Simulation summary

| crystal | space group | method | result |
|---|---|---|---|
| Ni<sub>2</sub>AuSn | Fm-3m, No. 225 | LAK | unit cell volume 245.1 Å³; number of atoms in the cell 16 |
| tetradymite-type Sb<sub>2</sub>Te<sub>2</sub>Se | - | GGA-PBE | unit cell volume (hexagonal axes, 15 atoms) 494.5 Å³ |